First-principles data

At the r2SCAN+rVV10 level, monolayer WSSe (Se side down) on Ta(100) shows a unrelaxed work of separation of 1.388 J/m², a spacing of 2.365 Å, a work function of the contact of 3.919 eV and a change of vacuum level on adding the sheet of 0.744 eV.
At the r2SCAN+rVV10 level, a 1T-TaS$_2$ contact to PbI$_2$ monolayer shows a unrelaxed work of separation of 0.204 J/m², a spacing of 3.456 Å and a work function of the contact of 5.196 eV.
According to r2SCAN+rVV10, a ZrN(100) contact to MoSi$_2$N$_4$ monolayer has a unrelaxed work of separation of 0.687 J/m², a spacing of 2.97 Å, a work function of the contact of 2.22 eV and a change of vacuum level on adding the sheet of 1.12 eV.
According to r2SCAN+rVV10, a Cr(110) contact to α-In$_2$Se$_3$ monolayer (tetrahedral In down) (remark: the sheet didn't stay whole) has a unrelaxed work of separation of 5.482 J/m², a spacing of 1.859 Å, a work function of the contact of 5.013 eV and a change of vacuum level on adding the sheet of 0.491 eV.
According to r2SCAN+rVV10, a Cu(100) contact to MoTe$_2$ monolayer has a unrelaxed work of separation of 1.002 J/m², a spacing of 2.507 Å and a work function of the contact of 4.661 eV.
According to r2SCAN+rVV10, monolayer SnSe on Ga(010) (remark: the sheet didn't stay whole) has a unrelaxed work of separation of 0.933 J/m², a spacing of 2.56 Å, a work function of the contact of 4.76 eV and a change of vacuum level on adding the sheet of -0.657 eV.
At the r2SCAN+rVV10 level, monolayer HfS2 on TiN(110) shows a unrelaxed work of separation of 1.59 J/m², a spacing of 2.39 Å, a work function of the contact of 3.05 eV and a change of vacuum level on adding the sheet of 1.94 eV.
According to r2SCAN+rVV10, monolayer BiOI on TaSe2 has a unrelaxed work of separation of 0.238 J/m², a spacing of 3.565 Å and a work function of the contact of 5.604 eV.